Q: What does HSE06 hybrid DFT give for Ba<sub>2</sub>CuGe<sub>6</sub>Ni [Amm2]?
A: The cell volume is 413.9 Å³ and the number of atoms in the cell is 20.

Task: estimate the SOGGA result for GeSi10C [P3m1].
Answer: cell volume 221.4 Å³ and number of formula units Z 1

Task: estimate the SevenNet-0 (machine-learned potential) result for CuInAl3GaSe8 [R3m].
Answer: cell volume (hexagonal axes) 949.4 Å³ and number of formula units Z 3

Task: estimate the r²SCAN+rVV10 result for Bi<sub>2</sub>LaLi [P4/nmm].
Answer: cell volume 225.8 Å³ and number of formula units Z 2

Task: estimate the MS1 result for Br<sub>2</sub>Cl<sub>2</sub>PbSr [P-4m2].
Answer: cell volume 192.5 Å³ and number of formula units Z 1

Task: estimate the HSEsol result for Br<sub>9</sub>Cs<sub>3</sub>Sb<sub>2</sub> [P-3m1].
Answer: cell volume 519.7 Å³, number of atoms in the cell 14 and volume per atom 37.12 Å³

Task: estimate the PET-OMAD-S (machine-learned potential) result for GeSY<sub>2</sub> [R-3m].
Answer: cell volume (hexagonal axes) 271.1 Å³ and number of atoms in the cell 12

Q: What does r²SCAN+rVV10 give for Cl<sub>5</sub>K<sub>2</sub>PbRb [Immm]?
A: The cell volume is 624.4 Å³, the number of atoms in the cell is 18 and the volume per atom is 34.69 Å³.

Task: estimate the HSE06 hybrid DFT result for Ga<sub>2</sub>SeTe<sub>2</sub> [Cc].
Answer: cell volume (20 atoms) 609.9 Å³ and volume per atom 30.50 Å³

Q: What does DFT (PBE) give for As<sub>4</sub>FeMn<sub>3</sub>Sr<sub>2</sub> [P3m1]?
A: The cell volume (Z = 1) is 218.7 Å³.

Q: What does DFT (PBE) give for Li<sub>2</sub>PtSb [F-43m]?
A: The cell volume (16 atoms) is 257.3 Å³.

Task: estimate the r2SCAN meta-GGA result for HfAu2Sn [Fm-3m].
Answer: cell volume (Z = 4) 314.6 Å³

Q: What does r2SCAN meta-GGA give for AsIn<sub>4</sub>P<sub>3</sub> [P-43m]?
A: The cell volume is 211.1 Å³ and the number of formula units Z is 1.

Task: estimate the WC result for NbSi<sub>4</sub>TiV<sub>2</sub> [Pmm2].
Answer: cell volume (Z = 1) 113.0 Å³

Task: estimate the MS-B86bl result for CaMg<sub>2</sub>Se<sub>3</sub> [Immm].
Answer: cell volume 276.7 Å³ and number of atoms in the cell 12

Q: What does optB86b-vdW give for Al<sub>5</sub>Pt [C2/m]?
A: The cell volume (12 atoms) is 186.7 Å³ and the volume per atom is 15.56 Å³.